Computed values

compound	symmetry	case	theory	result
Sn3Ge2	#5	neutral vacant Sn site (Va_Sn) (site 6 of 6), 30-atom cell	SCAN	density of states within about 0.4 eV of the Fermi level 0.275 states/eV per atom
TiPd6Ge6	#191	-	PBEsol	density of states within about 0.4 eV of the Fermi level 0.557 states/eV per atom; spin polarisation near the Fermi level 9.31 %; largest spin moment on one atom 0.651 μB
Li2ScMnS4	#10	neutral vacant S site (Va_S) (next to 3 Li, 2 Mn and 1 Sc), 32-atom cell	PBEsol	density of states within about 0.4 eV of the Fermi level 0.216 states/eV per atom; spin polarisation near the Fermi level 36.60 %; net spin moment of the cell 18 μB; largest spin moment on one atom 4.102 μB
Sc3GeN2	#194	at 3 GPa	r2SCAN	density of states within about 0.4 eV of the Fermi level 0.193 states/eV per atom
MnNi2	C2/m	+2.25% uniaxial strain along [010]	PBEsol	density of states within about 0.4 eV of the Fermi level 1.167 states/eV per atom; largest spin moment on one atom 2.785 μB; energy relative to the unstrained cell 3.177 meV/atom; uniaxial stress, positive in tension 4.245 GPa
TaWSe4	#187	Sb substituting for W (Sb_W), 1 in 4	LDA	density of states within about 0.4 eV of the Fermi level 0.498 states/eV per atom
La8CoCu2	#12	Ni substituting for Cu (Ni_Cu), 1 in 6	PBEsol	density of states within about 0.4 eV of the Fermi level 1.182 states/eV per atom
TiTa5W6	#12	neutral vacant Ta site (Va_Ta) (site 2 of 3), 24-atom cell	HSE06	density of states within about 0.4 eV of the Fermi level 0.797 states/eV per atom